Calculated properties

PBEsol+U gives Zn2SnSe4 in P-42m an atomic volume of 25 Å^3/atom.

r2SCAN gives ScCuGe in P63/mmc an atomic volume of 16 Å^3/atom.

PBEsol predicts that ZnHg3Se4 in Cm has an atomic volume of 27 Å^3/atom.

r2SCAN predicts that AuMoTi2 in No. 123 has an atomic volume of 16 Å^3/atom.

r2SCAN+rVV10 predicts that FP3Sr6 in No. 36 has an atomic volume of 31 Å^3/atom.

PBEsol gives Al6Ga3Hf2Zr in No. 69 an atomic volume of 17 Å^3/atom.

HSE06 gives AgAuCu in No. 44 an atomic volume of 16 Å^3/atom.

PET-OMat-S (machine-learned potential) predicts that Ga4V5 in No. 139 has an atomic volume of 14 Å^3/atom.

r2SCAN gives Ni2PRh in No. 63 an atomic volume of 12 Å^3/atom.

r2SCAN+rVV10 predicts that CrN5P2 in No. 55 has an atomic volume of 10 Å^3/atom.